Computed values

* PbHS [P21/c]: r²SCAN + SOC spin-splitting energy ΔE (VB) 0.00 meV, linear-in-k valence-band spin-splitting parameter 0.00 eV Å, CB spin splitting 0.00 meV, coefficient α of the linear-in-k spin splitting in the conduction band 0.00 eV Å
* RbPdH [Cmcm]: r²SCAN + SOC spin-splitting energy ΔE (VB) 0.00 meV, linear-in-k valence-band spin-splitting parameter 0.00 eV Å, CB spin splitting 0.00 meV, coefficient α of the linear-in-k spin splitting in the conduction band 0.00 eV Å